compound & space group & method & conventional cell volume (Z = 2) [Å³] \\
\hline
F6K2NaSc & I4/m & r2SCAN & 298.6 \\
ScSnO2 & C2/m & HSE06 & 118.6 \\